Computed values

La3CrAs5 in P6_3/mcm | r2SCAN meta-GGA | cell volume (Z = 2): 417.2 Å³ | volume per atom: 23.18 Å³
PtFe2CoNi in P4mm | DFT (PBEsol) | unit-cell volume: 118.3 Å³ | number of atoms in the cell: 10
Cs2ZnPbCl6 in Fm-3m | DFT (PBEsol) | volume of the unit cell (40 atoms): 1163 Å³
Sr2MnO3Cl in P4/nmm | r2SCAN+U | unit-cell volume: 220.8 Å³ | number of atoms in the cell: 14
BaCo2As2 in I4/mmm | DFT (PBEsol) | unit-cell volume: 186.5 Å³ | number of formula units Z: 2 | volume per atom: 18.65 Å³
K4NiAu6Pb2 in R-3m | DFT (PBE) | volume of the conventional unit cell (hexagonal axes, 39 atoms): 1216 Å³
Rb2ZrCl2I4 in C2/m | HSE06 hybrid DFT | cell volume (Z = 2): 730.3 Å³
In2TiF6 in P-3m1 | HSE06+D3 | volume of the conventional unit cell: 173.1 Å³ | number of atoms in the cell: 9 | volume per atom: 19.23 Å³
LaRhP in I4_1md | HSE06 hybrid DFT | conventional cell volume (Z = 4): 243.3 Å³ | volume per atom: 20.27 Å³
LiGaTaP3 in Ama2 | r2SCAN meta-GGA | volume of the conventional unit cell: 394.4 Å³ | number of atoms in the cell: 24
MnPd7 in Fm-3m | r2SCAN meta-GGA | volume of the conventional unit cell (32 atoms): 477.4 Å³ | volume per atom: 14.92 Å³
SrO2 in C2/c | SevenNet-0 (machine-learned potential) | unit cell volume (12 atoms): 184.7 Å³